{"compound": "Zr2TaIn", "space_group": "No. 123", "method": "r2SCAN", "remark": "metallic, and in good metals electrons carry most of the heat", "electronic contribution to the thermal conductivity (WF law, PBEsol, 300 K) [W/(m K)]": 15, "B/G ratio": 2.74, "longitudinal elastic wave velocity (v_l) [km s⁻¹]": 4.28, "transverse speed of sound [km s⁻¹]": 2.12, "Debye sound velocity v_D [km s⁻¹]": 2.38, "Debye temp. [K]": 255, "minimum lattice thermal conductivity [W/(m K)]": 0.62}
{"compound": "Zr4TiAg", "space_group": "No. 123", "method": "r2SCAN", "remark": "metallic, and in good metals electrons carry most of the heat", "electronic contribution to the thermal conductivity (WF law, PBEsol, 300 K) [W/(m K)]": 8.2, "B/G ratio": 2.92, "longitudinal elastic wave velocity (v_l) [km s⁻¹]": 4.60, "transverse speed of sound [km s⁻¹]": 2.23, "Debye sound velocity v_D [km s⁻¹]": 2.51, "Debye temp. [K]": 269, "minimum lattice thermal conductivity [W/(m K)]": 0.65}
{"compound": "YZnGe", "space_group": "No. 194", "method": "r2SCAN", "remark": "metallic, and in good metals electrons carry most of the heat", "electronic part of the thermal conductivity at room temperature derived from the electrical resistivity via the W–F law [W/(m K)]": 24, "B/G ratio": 1.38, "longitudinal elastic wave velocity (v_l) [km s⁻¹]": 5.18, "transverse speed of sound [km s⁻¹]": 3.15, "Debye sound velocity v_D [km s⁻¹]": 3.48, "Debye temp. [K]": 380, "minimum lattice thermal conductivity [W/(m K)]": 0.86}
{"compound": "Ca2RhAgN", "space_group": "No. 123", "method": "r2SCAN", "remark": "metallic, and in good metals electrons carry most of the heat", "electronic part of the thermal conductivity at room temperature derived from the electrical resistivity via the W–F law [W/(m K)]": 88, "B/G ratio": 1.87, "longitudinal elastic wave velocity (v_l) [km s⁻¹]": 5.14, "transverse speed of sound [km s⁻¹]": 2.87, "Debye sound velocity v_D [km s⁻¹]": 3.20, "Debye temp. [K]": 356, "minimum lattice thermal conductivity [W/(m K)]": 0.85}
{"compound": "Zr5GeSb3", "space_group": "No. 193", "method": "r2SCAN", "remark": "metallic, and in good metals electrons carry most of the heat", "electronic part of the thermal conductivity at room temperature derived from the electrical resistivity via the W–F law [W/(m K)]": 13, "B/G ratio": 1.72, "longitudinal elastic wave velocity (v_l) [km s⁻¹]": 5.26, "transverse speed of sound [km s⁻¹]": 3.01, "Debye sound velocity v_D [km s⁻¹]": 3.34, "Debye temp. [K]": 359, "minimum lattice thermal conductivity [W/(m K)]": 0.82}